Computed values

When monoclinic Cl₈Cu₃Pb₂ (space group C2/m) is calculated with r²SCAN+rVV10, the energy above the ground-state hull is 80 meV/atom, the energy of cohesion is 3.22 eV/atom, the DOS at the Fermi level is 0.62 per eV per atom, the unrenormalised electronic heat capacity coefficient is 19.0 mJ/(mol K²) and the density is 4.74 g/cm3.
When orthorhombic CuPd₂Se₂ (space group Ibam) is calculated with r2SCAN, the energy above the ground-state hull is 120 meV/atom, the energy of cohesion is 3.63 eV/atom, the DOS at the Fermi level is 0.81 per eV per atom, the unrenormalised electronic heat capacity coefficient is 9.50 mJ/(mol K²) and the density is 8.61 g/cm3.
When monoclinic MnNi₂Se₄ (space group C2/m) is calculated with r2SCAN, the energy above the ground-state hull is 57 meV/atom, the energy of cohesion is 3.70 eV/atom, the DOS at the Fermi level is 0.49 per eV per atom, the unrenormalised electronic heat capacity coefficient is 8.05 mJ/(mol K²) and the density is 6.34 g/cm3.
When trigonal Mg₂P₂Y (space group P-3m1) is calculated with r2SCAN, the energy above the ground-state hull is 77 meV/atom, the energy of cohesion is 3.95 eV/atom, the DOS at the Fermi level is 0.28 per eV per atom, the unrenormalised electronic heat capacity coefficient is 3.35 mJ/(mol K²) and the density is 3.24 g/cm3.
When tetragonal Hf₂NPtV (space group P4/mmm) is calculated with r2SCAN, the energy above the ground-state hull is 53 meV/atom, the energy of cohesion is 6.83 eV/atom, the DOS at the Fermi level is 0.16 per eV per atom, the unrenormalised electronic heat capacity coefficient is 1.90 mJ/(mol K²), the density is 13.49 g/cm3 and the formation energy with SOC is -1.256 eV/atom.
When monoclinic Bi₆PdPt (space group C2/m) is calculated with r²SCAN+rVV10, the energy above the ground-state hull is 45 meV/atom, the energy of cohesion is 3.37 eV/atom, the DOS at the Fermi level is 0.51 per eV per atom, the unrenormalised electronic heat capacity coefficient is 9.60 mJ/(mol K²), the density is 10.84 g/cm3 and the formation energy with SOC is -0.089 eV/atom.
We ran r2SCAN on tetragonal Mn₃Ta₂V (space group P4/mmm) and found that its energy above the ground-state hull is 68 meV/atom, its energy of cohesion is 5.14 eV/atom, its DOS at the Fermi level is 0.24 per eV per atom, its unrenormalised electronic heat capacity coefficient is 3.36 mJ/(mol K²), its density is 11.99 g/cm3 and its formation energy with SOC is -0.106 eV/atom.
We ran r2SCAN on Co (space group Im-3m) and found that its energy above the ground-state hull is 0.0 meV/atom, its energy of cohesion is 4.73 eV/atom, its DOS at the Fermi level is 0.93 per eV per atom, its unrenormalised electronic heat capacity coefficient is 2.18 mJ/(mol K²) and its density is 8.92 g/cm3. As measured, Co (P63/mmc) has a cohesive energy of 4.4 eV per atom (sublimation energy) and a Sommerfeld coefficient of 4.73 mJ/(mol K²) (low-temperature specific heat). As measured, Co (α) has a density of 8.9 g/cm³ (293 K).
When hexagonal AmRbTe₂ (space group P6₃/mmc) is calculated with r²SCAN+rVV10, the energy above the ground-state hull is 4 meV/atom, the energy of cohesion is 3.54 eV/atom, the DOS at the Fermi level is 0.75 per eV per atom, the unrenormalised electronic heat capacity coefficient is 7.04 mJ/(mol K²), the density is 6.28 g/cm3 and the formation energy with SOC is -1.441 eV/atom.
When tetragonal Ba₈La (space group I4/mmm) is calculated with r2SCAN, the energy above the ground-state hull is 54 meV/atom, the energy of cohesion is 2.19 eV/atom, the DOS at the Fermi level is 0.85 per eV per atom, the unrenormalised electronic heat capacity coefficient is 18.00 mJ/(mol K²) and the density is 3.64 g/cm3.
We ran r²SCAN+rVV10 on tetragonal MnSiSr (space group P4/nmm) and found that its energy above the ground-state hull is 0.0 meV/atom, its energy of cohesion is 3.88 eV/atom, its DOS at the Fermi level is 0.04 per eV per atom, its unrenormalised electronic heat capacity coefficient is 0.27 mJ/(mol K²) and its density is 4.08 g/cm3.
We ran r2SCAN on Ca6MgAg2 (space group Immm) and found that its energy above the ground-state hull is 10 meV/atom, its energy of cohesion is 2.39 eV/atom, its DOS at the Fermi level is 0.89 per eV per atom, its unrenormalised electronic heat capacity coefficient is 18.81 mJ/(mol K²) and its density is 2.69 g/cm3.
When Ti3Ir2Si3 (space group Cmcm) is calculated with r2SCAN, the energy above the ground-state hull is 82 meV/atom, the energy of cohesion is 6.21 eV/atom, the DOS at the Fermi level is 0.60 per eV per atom, the unrenormalised electronic heat capacity coefficient is 11.36 mJ/(mol K²), the density is 8.58 g/cm3 and the formation energy with SOC is -0.914 eV/atom.
We ran r2SCAN on Ce6PuCoTl2 (space group Fm-3m) and found that its energy above the ground-state hull is 13 meV/atom, its energy of cohesion is 3.90 eV/atom, its DOS at the Fermi level is 1.25 per eV per atom, its unrenormalised electronic heat capacity coefficient is 29.5 mJ/(mol K²), its density is 9.73 g/cm3 and its formation energy with SOC is -0.322 eV/atom.
We ran r2SCAN on tetragonal Ga₃Sn (space group I4/mmm) and found that its energy above the ground-state hull is 197 meV/atom, its energy of cohesion is 2.75 eV/atom, its DOS at the Fermi level is 0.41 per eV per atom, its unrenormalised electronic heat capacity coefficient is 3.84 mJ/(mol K²), its density is 6.59 g/cm3 and its formation energy with SOC is 0.199 eV/atom.
We ran r2SCAN on hexagonal La₅PPb₃ (space group P6₃/mcm) and found that its energy above the ground-state hull is 0.0 meV/atom, its energy of cohesion is 4.57 eV/atom, its DOS at the Fermi level is 0.16 per eV per atom, its unrenormalised electronic heat capacity coefficient is 3.33 mJ/(mol K²), its density is 7.55 g/cm3 and its formation energy with SOC is -1.092 eV/atom.